Within Boltzmann equation in the hybrid HSE06, with Cd's mass set to 48, CdAsP (space group Pna2$_1$) (temperature: 300, mass of: Cd, mass: 48.0) is found to have a proportion of lattice thermal conductivity due to interband phonon tunnelling at room temperature (Boltzmann transport, HSE06, modified mass for one element) of 0.93 %, a four-phonon scattering fraction for heat-carrying phonons at room temperature (BTE, HSE06, one element's mass changed) of 8.3 %, a phonon mean free path at 50% cumulative lattice thermal conductivity at room temperature (BTE, HSE06, one element's mass changed) of 195.7 nm, a HSE06 phonon BTE thermal conductivity in the a direction at room temperature with a modified mass for one atomic species of 8.87 W/(m·K), a κ$_{ph}$,b (300 K, HSE06 BTE, modified mass for one atomic species) of 8.21 W/(m·K) and a c-axis lattice thermal conductivity κ$_l$ at room temperature from Boltzmann transport with the HSE06 hybrid functional and a modified mass for one element of 10.58 W/(m·K).